Simulation summary

VB3 (space group #166); DFT (r2SCAN) (remark: without LO-TO splitting); highest phonon wavenumber at q = 0 (without LO–TO splitting): 936 cm⁻¹
Ge3As2Se6 (space group #166); r²SCAN+rVV10 (remark: has imaginary modes; without LO-TO splitting); highest phonon wavenumber at q = 0 (without LO–TO splitting): 230 cm⁻¹
MgAgBi (space group P63mc); DFT-PBEsol (remark: without LO-TO splitting); highest phonon wavenumber at q = 0 (without LO–TO splitting): 171 cm⁻¹
KCdSbCl6 (space group #149), -1% (0001) biaxial strain; hybrid DFT (HSE06) (remark: without LO-TO splitting); highest phonon wavenumber at q = 0 (without LO–TO splitting): 252 cm⁻¹
Ba2Lu2O5 (space group #123), +3% (001) biaxial strain; DFT (r2SCAN) (remark: without LO-TO splitting); highest phonon wavenumber at q = 0 (without LO–TO splitting): 746 cm⁻¹
BaRh2As (space group #166); DFT (r2SCAN) (remark: without LO-TO splitting); highest phonon wavenumber at q = 0 (without LO–TO splitting): 211 cm⁻¹
Ga4As3Sb (space group #160); GFN1-xTB (tight binding) (remark: without LO-TO splitting); highest phonon wavenumber at q = 0 (without LO–TO splitting): 240 cm⁻¹
Th2S3-type Ti2O3; r²SCAN+U (remark: without LO-TO splitting); highest phonon wavenumber at q = 0 (without LO–TO splitting): 687 cm⁻¹ [lab value: Ti2O3 (R-3c): highest zone-centre phonon = 567 cm⁻¹ (298 K, Eg mode, Raman)]
CdCuGe2P4 (space group #82); PET-OMat-S (machine-learned potential) (remark: without LO-TO splitting); highest phonon wavenumber at q = 0 (without LO–TO splitting): 354 cm⁻¹
YScN2 (space group #59), +0.75% (001) biaxial strain; DFT (r2SCAN) (remark: without LO-TO splitting); highest phonon wavenumber at q = 0 (without LO–TO splitting): 585 cm⁻¹
MnP-type VS, -1% (001) biaxial strain; DFT-PBEsol (remark: without LO-TO splitting); highest phonon wavenumber at q = 0 (without LO–TO splitting): 418 cm⁻¹
Ba2Zn3 (space group #166); DFT-PBEsol (remark: without LO-TO splitting); highest phonon wavenumber at q = 0 (without LO–TO splitting): 139 cm⁻¹
MgCdHgZnS4 (space group Pm); MACE-MPA-0 (machine-learned potential) (remark: without LO-TO splitting); highest phonon wavenumber at q = 0 (without LO–TO splitting): 323 cm⁻¹
SAt (space group #2), same cell size and shape as SeAt; PET-MAD-S 1.6+D3(BJ) (machine-learned potential) (remark: doubtful: it relaxed to a cell whose proportions differ from the given one's by over 8%; without LO-TO splitting); highest phonon wavenumber at q = 0 (without LO–TO splitting): 419 cm⁻¹
K2Mg3SiP4 (space group #21); DFT (r2SCAN) (remark: without LO-TO splitting); highest phonon wavenumber at q = 0 (without LO–TO splitting): 434 cm⁻¹
Ni8Ir (space group I4/mmm); DFT (r2SCAN) (remark: without LO-TO splitting); highest phonon wavenumber at q = 0 (without LO–TO splitting): 285 cm⁻¹